Simulation summary

Within PBEsol, MgCu2-type BaRh₂ is found to have a formation energy per atom of -0.1 eV per atom.
Within Tersoff (force field), wurtzite ZnO (P6₃mc, hexagonal) (-2.4% biaxial strain in the (0001) plane, other dimensions held) is found to have a strain energy of 14.63 meV/atom and an average in-plane stress (σ_xx + σ_yy)/2 (tensile > 0) of -8.699 GPa.
Heusler HfCu₂Al was studied in LDA, where its near-Fermi-level density of states (DOS, window half-width ≈ 0.2 eV) equals 0.292 states/eV per atom, its Fermi-surface average of v_F equals 7.786 10⁵ m/s, its modulus of rigidity (Hill average) equals 58.00 GPa, its VRH-averaged elastic modulus E equals 155.5 GPa, its elastic constant C11 equals 211.0 GPa and its elastic constant C12 equals 138.2 GPa.
Within PBEsol, LuBi₂O₄I (P4/mmm, tetragonal) (remark: without LO-TO splitting) is found to have an ω_max(Γ) of 527 cm⁻¹.
Within HSE06@PBE, rock-salt LiF (at 3 GPa) is found to have a calculated E_g (direct) of 11.74 eV. In experiments on LiF (Fm-3m) at ambient pressure, the band gap is 13.6 eV (direct).
FeCoRhAl (F4̄3m, cubic) was studied in PBE, where its formation energy per atom equals -0.4 eV per atom.
Within Boltzmann equation in PET-MAD, on a structure that the potential relaxed and DFT didn't, CuZn₂GaS₄ (Pmn2₁, orthorhombic) (temperature: 300) is found to have an average lattice thermal conductivity at room temperature from the Boltzmann transport equation with a machine-learned potential of 12.53 W/(m·K), a maximum directional lattice thermal conductivity κ_lat at room temperature (BTE with MLIP force constants) of 12.97 W/(m·K), a phonon thermal conductivity κ_ph in the direction where it is lowest, from the Boltzmann equation with an ML potential at room temperature of 12.15 W/(m·K), a κ_L anisotropy (max/min) at room temperature from the phonon BTE with an ML potential of 1.07, a κ_L,avg (300 K, isotopically pure, BTE, MLIP) of 12.72 W/(m·K) and a mean frequency-normalised phonon linewidth at room temperature from MLIP-based Boltzmann transport of 2.5 %.
SnIF (Ama2, orthorhombic) was studied in r²SCAN, where its average volume per atom equals 30 Å3/atom.